DFT results

* trigonal AlTaC2 (P3m1, trigonal): PBEsol unit cell volume 94.95 Å³, number of formula units Z 2
* orthorhombic rubidium ferrite (RbFeO2) (Pna2_1, orthorhombic): r2SCAN cell volume (Z = 4) 273.8 Å³